formula & symmetry & functional & result \\
\hline
cubic YSe (100)/rhombohedral Sr$_{3}$V$_{2}$O$_{8}$ (0001) interface & - & r²SCAN+rVV10 & minimum interfacial distance 2.17 angstrom; dipole-induced potential shift at the interface 2.16 eV \\
InPb$_{2}$Bi(10$\bar{1}$0) & P$\bar{6}$m2, no. 187 & r²SCAN+rVV10 & surface energy 0.47 J/m2 \\
KTlHgSe$_{2}$ & Pccm, no. 49 & r²SCAN+rVV10 & occupied Hg 5d band center relative to the valence band maximum -7.18 eV; number of electrons in occupied 4p states per Se atom 4.9; occupied Se 4p band center relative to the valence band maximum -1.82 eV \\
Sr$_{5}$MnN$_{5}$ & C2/m, no. 12 & DFT (r2SCAN) & net magnetic moment μ 0.00 μB/atom \\
half-Heusler NbFeSb & - & DFT (r2SCAN) & effective LO phonon energy ħω_LO 44 meV \\
PtGeTe & Pmn2$_{1}$, no. 31 & DFT (r2SCAN) & spectral width of the indefinite-permittivity range 0.02 eV; mean imaginary part of the interband dielectric function from 800 to 2500 nm 8.3 \\
AgHgSI & Pmma, no. 51 & hybrid DFT (HSE06) & optical permittivity ε$_{opt}$ 5.67; index of refraction (n) 2.38; linear birefringence 0.141; below-gap reflectance 0.167; electronic polarizability 16.7 Å³ per formula unit \\
FeAuAl$_{2}$ & P4/mmm, no. 123 & DFT (r2SCAN) & Neel temperature 665 K; T$_{MFA}$ 916 K; Curie-Weiss temperature θ$_{CW}$ -930 K; magnon band width 459 meV \\